First-principles data

Crystal; Space group; Theory; Result
InCu7O4; No. 12; DFT-PBE; "cell volume V 355.1 Å³; number of atoms in the cell 24"
In2Se; No. 63; r2SCAN+rVV10; "volume of the conventional unit cell 314.5 Å³; number of formula units Z 4"
Heusler ZrCo2Sn; No. 225; PET-OMat-S (machine-learned potential); "unit-cell volume 249.7 Å³; number of formula units Z 4"
Ca2TeSe2; I4/mmm; DFT-r2SCAN; "unit-cell volume (Z = 2) 278.2 Å³; volume per atom 27.82 Å³"
Na2TaNbS6; No. 146; DFT-PBE; "volume of the conventional unit cell (hexagonal axes) 656.2 Å³; number of formula units Z 3"
SbAsS2F2; No. 31; rVV10; "unit cell volume (12 atoms) 218.7 Å³; volume per atom 18.23 Å³"
TiSnGe2Se6; No. 146; optB88-vdW; conventional cell volume (hexagonal axes, Z = 3) 776.1 Å³
Ca3PbSe4; Pm-3m; DFT-r2SCAN; "cell volume V 217.1 Å³; number of formula units Z 1"
Ga2AsBi; No. 160; MACE-MPA-0 (machine-learned potential); volume of the conventional unit cell (hexagonal axes, Z = 3) 342.1 Å³
Sc2SbS5; No. 2; r2SCAN+rVV10; "volume of the unit cell (16 atoms) 360.5 Å³; volume per atom 22.53 Å³"
(NO2)8Pd(AsF6)7F6; P-1; r2SCAN+rVV10; unit-cell volume (Z = 1) 962.4 Å³
InGa4Sb2As3; No. 44; DFT-PBEsol; "volume of the unit cell 521.5 Å³; number of atoms in the cell 20; volume per atom 26.08 Å³"
Sc2Al3Ge2; No. 12; DFT (LDA); "cell volume V 234.1 Å³; number of formula units Z 2; volume per atom 16.72 Å³"
RbCdInBi2; No. 67; DFT-r2SCAN; "volume of the unit cell 715.6 Å³; number of formula units Z 4; volume per atom 35.78 Å³"
Rh5Be6Zn; Immm; DFT-r2SCAN; "cell volume 253.2 Å³; number of formula units Z 2; volume per atom 10.55 Å³"
AlSiTe; R-3m; HSE06+D3; cell volume (hexagonal axes, Z = 6) 463.7 Å³
MoAlB3; Cmcm; DFT-r2SCAN; "unit-cell volume 181.6 Å³; number of formula units Z 4"
MgPb3ZnTe5; No. 8; DFT-PBEsol; unit cell volume (20 atoms) 623.4 Å³
SrFeH8; P4/nmm; DFT-r2SCAN; "conventional cell volume 161.0 Å³; number of atoms in the cell 20"
Pt7Ge3Si; No. 187; r2SCAN+D3(BJ)-ATM; "cell volume V 175.4 Å³; number of atoms in the cell 11"
Hf2ZrAlN; No. 63; DFT-r2SCAN; volume of the conventional unit cell (Z = 4) 337.8 Å³
Sc2RuIn; No. 123; PET-OMAD-S (machine-learned potential); "cell volume 74.78 Å³; number of atoms in the cell 4"
Ti2Cu3; I4/mmm; DFT-PBEsol; unit cell volume (Z = 2) 133.7 Å³
MgZn2Hg2S3Se2; C2; DFT-PBEsol; "volume of the conventional unit cell (40 atoms) 939.5 Å³; volume per atom 23.49 Å³"
HgZn4Se2Te3; No. 160; DFT-PBEsol; "cell volume V (hexagonal axes) 807.1 Å³; number of atoms in the cell 30"
AgInSe2; No. 43; DFT-r2SCAN; volume of the unit cell (32 atoms) 898.2 Å³
YBiSb4O8BrCl; I4mm; DFT (LDA); "cell volume V 501.9 Å³; number of formula units Z 2; volume per atom 15.69 Å³"
Nb2FeC; No. 194; DFT-PBE; cell volume V (8 atoms) 108.7 Å³
SrCuBi; No. 109; HISS; "unit cell volume 340.1 Å³; number of formula units Z 4"
ZnBeSi2N4; No. 4; DFT-HSE06; "unit cell volume (16 atoms) 148.8 Å³; volume per atom 9.300 Å³"
In12P6As3BiSb2; No. 1; DFT-PBEsol; volume of the conventional unit cell (24 atoms) 684.1 Å³
BaSr8In12Se15; No. 157; r2SCAN+rVV10; "unit cell volume (Z = 1) 1065 Å³; volume per atom 29.59 Å³"